Compound, Space group, System, Theory, Remark, Result
MgBe2Te3, Cc, holes, r²SCAN with spin–orbit coupling, -, thermopower S with 1e+18 carriers/cm³ at 300 K 455 μV K⁻¹; thermopower S with 1e+19 carriers/cm³ at 300 K 267 μV K⁻¹; thermopower S with 1e+20 carriers/cm³ at 300 K 116 μV K⁻¹; thermopower S with 1e+21 carriers/cm³ at 300 K 34 μV K⁻¹
monolayer SnS on RuO2(110), -, -, r²SCAN+rVV10, the sheet didn't stay whole, unrelaxed W_sep 1.73 J m-2; vertical distance between the monolayer and the surface 1.60 angstrom; work function Φ of the contact 5.48 eV; vacuum-level shift ΔE_vac upon sheet adsorption -1.20 eV
C₁₇H₉Cl₂NO₃Pb, "P-1, No. 2", -, r²SCAN+rVV10, -, ΔE_hull 242 meV/atom; cohesive energy per atom 5.43 eV per atom; volumetric mass density 2.48 g/cm³; DFT+SOC formation energy -0.233 eV per atom
O1 Pt1 (101), "P4₂/mmc, No. 131", "O-terminated, with 2 Pt beneath", r²SCAN, -, outward relaxation of surface O atoms relative to the slab center -0.05 angstrom
Al1 As2 In5 P4, "P3m1, No. 156", -, HSE, -, theoretical bandgap 1.25 eV
Heusler YCu2In, Fm-3m, -, r²SCAN, -, bulk resistivity at room temperature 17.0 μΩ-cm
Al2 Cr1 V5, "I4/mmm, No. 139", -, r²SCAN, -, magnetic moment per atom 0.00 Bohr magnetons per atom
melt-quenched amorphous ZnO-GeO₂-In₂O₃ (molar ratio 55.6:33.3:11.1), -, -, r²SCAN+rVV10, a learned potential made the glass, harmonic heat capacity at 500 K 0.536 kJ/(kg K); harmonic heat capacity at 600 K 0.554 kJ/(kg K)
ordered Ta₅Mo₀.₅W₀.₅, "C2/m, No. 12", "(001) biaxial strain, ε∥ = +1.5%, ε⊥ = 0", EAM (force field), -, strain energy per atom 11.20 meV/atom; direction-averaged in-plane stress σip (positive for tension) 6.597 GPa
In1 Y1 Zn1, "P6₃/mmc, No. 194", -, HSE, -, electronic DOS in a window of about ±0.2 eV centered on the Fermi energy 0.319 states/eV per atom
Ru1 Si1 Ta1, "P2₁/m, No. 11", "neutral Ta-site vacancy (next to 7 Ru and 5 Si), pure-element reservoirs, 36-atom supercell", PET-MAD-S 1.6 (machine-learned potential), -, defect formation energy 3.12 eV
Ba1 O1 S1 Zn1, "P3m1, No. 156", -, r²SCAN, -, m*_DOS (electrons) 0.31 m₀; effective conduction band density of states (300 K) 4.3e+18 cm⁻³; energy difference between the first and second conduction bands 1.80 eV; hole mass 1.1 m₀; DOS effective mass m*_DOS (holes) 1.7 m₀; NV (300 K) 5.5e+19 cm⁻³
Cu1 La4 O10 Pt1 Ra2, "Cmmm, No. 65", -, r²SCAN, -, saturation magnetization 0.041 T
Ag2 Bi1 La1 O2 S2, "P4mm, No. 99", -, r²SCAN shifted to the HSE06 gap, -, refractive index for 589 nm light polarised normal to the c axis 2.90; refractive index at 589 nm for light polarized along c 2.95
orthorhombic CoGe₂ (201)/rhombohedral Ba₃As₂O₈ (01-12), -, -, r²SCAN+rVV10, -, closest atomic contact across the interface 2.00 angstrom; potential step due to the interface dipole 1.90 eV
Bi2Cu5B4O14, P-1, -, r²SCAN, -, vibrational Helmholtz free energy at 50 K 87 meV/atom; vibrational Helmholtz free energy at 100 K 85 meV/atom; vibrational Helmholtz free energy at 200 K 75 meV/atom; vibrational Helmholtz free energy at 298 K 58 meV/atom; vibrational Helmholtz free energy at 600 K -24 meV/atom; vibrational Helmholtz free energy at 1000 K -185 meV/atom
Cu2 S1 Se2 Sn1, "Cc, No. 9", -, HSE, -, theoretical bandgap 0.27 eV
cubic InP, "F-43m, No. 216", Zn-on-In substitution neighboring an O-on-P substitution, r²SCAN, -, "binding energy of the complex (O_P[+] + Zn_In[-] → (O_P-Zn_In)[0], positive = bound) 0.62 eV"
B1 Cu1 S1 Se1, "Cc, No. 9", -, AFQMC on cohesion (with the RPA's size correction), -, cohesive energy from auxiliary-field quantum Monte Carlo 4.19 eV per atom; relative correlation contribution to the cohesive energy 45 %
Au1 Cu1 Pd2, "P4/mmm, No. 123", -, r²SCAN, -, product of resistivity and electron mean free path along the least favourable axis 10.3 ×10⁻¹⁶ Ω m²
Ba3 Pd1 Sb2, "Pnma, No. 62", -, r²SCAN+rVV10, -, ΔE_hull 0.0 meV/atom; cohesive energy per atom 3.95 eV per atom; volumetric mass density 5.89 g/cm³; DFT+SOC formation energy -1.168 eV per atom
Au1 Cu1 Sb2, "Amm2, No. 38", -, r²SCAN, -, cell length a 4.617 angstrom; b-axis length 4.964 angstrom; lattice parameter c 8.101 angstrom; volumetric mass density 9.016 g/cm³; avg. NN distance rNN 2.696 angstrom
Ag3NbCl2F6, C2/m, -, r²SCAN, -, theoretical smallest valence-to-conduction band separation at the same k-point 2.51 eV
Hg9(AsO4)4, R3c, -, HSE, -, theoretical smallest valence-to-conduction band separation at the same k-point 3.09 eV; theoretical band gap with SOC 3.07 eV; theoretical SOC-corrected minimum direct gap 3.08 eV
Ge1 P1 Y2, "Cmcm, No. 63", -, r²SCAN, -, G 57.3 GPa; Young's modulus (Y) 141 GPa; lateral contraction ratio ν 0.23; volumetric mass density 5.08 g/cm³; bulk modulus 85.5 GPa; universal anisotropy 0.53
ordered Hf₀.₂₅Ti₀.₇₅O₂, "P-1, No. 2", "Ti self-interstitial, in the growth limit that most favours this defect", r²SCAN with HSE06 band edges, further charges may be stable, energy of formation for net charge +4 with the electron chemical potential at the VBM -10.04 eV; energy of formation for net charge +3 with the electron chemical potential at the VBM -7.64 eV; energy of formation for net charge +2 with the electron chemical potential at the VBM -4.59 eV
H3 Mg1 Ni2, "Cmce, No. 64", holes, r²SCAN with spin–orbit coupling, "The undoped crystal's own electrons and holes change the coefficient by 10 μV/K or more up to 10²⁰ per cm³ at 300 K, up to 10²¹ at 600 K and up to 10²¹ at 900 K, and the second set's often at heavier doping and lower temperature too. Those values hang on the overlap, and on giving electrons and holes the same relaxation time. r2SCAN can close a real gap", (PF/τ)_max (300 K) 0.0065 ×10¹⁰ W/(m K² s); (PF/τ)_max (600 K) 0.087 ×10¹⁰ W/(m K² s); (PF/τ)_max (900 K) 0.14 ×10¹⁰ W/(m K² s)
Cu1 Ho3 S7 Si1, "P6₃, No. 173", calculated at 300 K, r²SCAN, -, phononic part of the thermal conductivity 2.0 W/m·K; monoisotopic lattice thermal conductivity 2.0 W/m·K; κL at 100 nm grain size 1.4 W/m·K; thermal diffusivity α (lattice only) 1.1 mm²/s; CV 1.87 MJ/(m³ K); heat-capacity-weighted mean anharmonic linewidth relative to frequency (%) 1.9
ordered Hf₀.₅Zr₀.₅O₂, "P-4m2, No. 115", "(001) biaxial strain, ε = -1.2%", r²SCAN, doubtful, hole effective mass mh* harmonically averaged over directions 1.238 m₀
Ag2 Be1 S4 Sn1, "I-4, No. 82", calculated at 300 K, r²SCAN, -, frequency ω at which the normalized cumulative κL reaches 50% 29 1/cm; frequency ω at which the normalized cumulative κL reaches 90% 87 1/cm
I1 K2 O6 Tb1, "Fm-3m, No. 225", -, r²SCAN, -, highest NQR transition frequency for O 2.67 MHz
Mo1 O2, "R3m, No. 160", -, rev-vdW-DF2, -, theoretical bandgap 0.60 eV